{"compound": "YCoRuGe2", "space_group": "I-4m2", "method": "PBEsol+DMFT", "coefficient of the T-linear term in the electronic heat capacity [mJ/(mol K²)]": 5.645}